Computed values

TiCrAu<sub>10</sub> (space group #51), 2:2 superlattice by r2SCAN → mean distance from Ti to its 12 nearest neighbours 2.872 Å